{"formula": "TmBiO3", "sg": "R3c", "xc": "HSE06", "average volume per atom [Å3/atom]": 15.7}
{"formula": "orthorhombic KLiTa2O6", "sg": "Pmm2", "xc": "HSE06", "average volume per atom [Å3/atom]": 12.6}
{"formula": "tetragonal NiBiNO", "sg": "P4/nmm", "xc": "N12", "average volume per atom [Å3/atom]": 13.0}
{"formula": "monoclinic SrV2MoO8", "sg": "C2/m", "case": "-0.75% biaxial strain parallel to (010)", "xc": "r2SCAN", "average volume per atom [Å3/atom]": 14.9}
{"formula": "monoclinic Ga4Te2SeS", "sg": "Pm", "case": "uniaxial strain ε = +1% along [010]", "xc": "rev-vdW-DF2", "average volume per atom [Å3/atom]": 27.3}
{"formula": "cubic NaCdIrH6", "sg": "F-43m", "case": "5 GPa", "xc": "r2SCAN+SOC", "average volume per atom [Å3/atom]": 8.7}
{"formula": "Sr2LuIrO6", "sg": "P21/c", "xc": "r2SCAN", "average volume per atom [Å3/atom]": 13.4}
{"formula": "monoclinic Ca3CoC4", "sg": "C2/m", "xc": "r2SCAN", "average volume per atom [Å3/atom]": 15.2}